Computed values

r²SCAN predicts that Li6Mn2O7 (P-1) has a volume of the unit cell of 128.4 Å³ and a number of atoms in the cell of 15.
r²SCAN predicts that BaCaNb2O6 (P4/mmm) has a volume of the unit cell of 132.6 Å³ and a number of formula units Z of 1.
MACE-MPA-0 (machine-learned potential) gives In3GaP4 (P-43m) a volume of the unit cell of 201.6 Å³ and a number of atoms in the cell of 8.
PET-OMAD-S (machine-learned potential) predicts that Ba4Ca4Zn3Cd (Cm) has a volume of the unit cell of 888.2 Å³, a number of formula units Z of 2 and a volume per atom of 37.01 Å³.
GGA-PBEsol predicts that alpha-Tl has a volume of the unit cell (2 atoms) of 57.34 Å³.
r2SCAN+D3(BJ) predicts that La3N2 (R-3m) has a volume of the unit cell (hexagonal axes, 15 atoms) of 340.5 Å³.
LDA gives RuZrN2 (C2/m) a volume of the unit cell of 246.5 Å³ and a number of atoms in the cell of 24.
SOGGA11 predicts that CdHg3ZnTe5 (R3m) has a volume of the unit cell (hexagonal axes) of 1112 Å³ and a number of formula units Z of 3.
PBE+D3(BJ) gives Sn2NF4Cl (Pmmm) a volume of the unit cell of 169.2 Å³ and a number of atoms in the cell of 8.
r²SCAN gives MgAuAl (P-62m) a volume of the unit cell (9 atoms) of 159.2 Å³.
r2SCAN+rVV10 predicts that Cs2KHgBr5 (Cmc21) has a volume of the unit cell of 1347 Å³ and a number of atoms in the cell of 36.
r2SCAN+D3(BJ) gives Ga2SeS (C2/m) a volume of the unit cell of 371.2 Å³, a number of formula units Z of 4 and a volume per atom of 23.20 Å³.
GGA-PBE gives HgZnTe2 (P-4m2) a volume of the unit cell of 131.3 Å³ and a number of formula units Z of 1.
GGA-PBEsol predicts that NaPd2Si2 (I4/mmm) has a volume of the unit cell (10 atoms) of 166.6 Å³.
revPBE+D3 gives spinel NiCr2O4 (Fd-3m) (remark: D3 may have made this false) a volume of the unit cell of 574.0 Å³ and a number of atoms in the cell of 56.
HSE predicts that Li2N3Br (P4/mbm) has a volume of the unit cell (12 atoms) of 177.5 Å³.
GGA-PBEsol predicts that Hf2Zr4CB5 (P3m1) has a volume of the unit cell (12 atoms) of 166.3 Å³.
GGA-PBEsol predicts that Ti5TaN6 (P-3m1) has a volume of the unit cell (12 atoms) of 114.0 Å³.
vdW-DF predicts that LuScS2BrCl (Pmm2) has a volume of the unit cell (Z = 1) of 160.8 Å³.
r²SCAN predicts that CuSn4 (Ccce) has a volume of the unit cell (Z = 4) of 479.4 Å³.
PET-MAD-S 1.6 (machine-learned potential) predicts that Zn5S2Se2Te (Imm2) has a volume of the unit cell of 450.1 Å³, a number of formula units Z of 2 and a volume per atom of 22.50 Å³.
r2SCAN+rVV10 gives GdB (R-3m) a volume of the unit cell (hexagonal axes, Z = 6) of 207.5 Å³.
r2SCAN+rVV10 predicts that CoAl2Se4 (I-4) has a volume of the unit cell (14 atoms) of 329.3 Å³.
HSE predicts that B2 PtAl (Pm-3m) has a volume of the unit cell (2 atoms) of 28.80 Å³.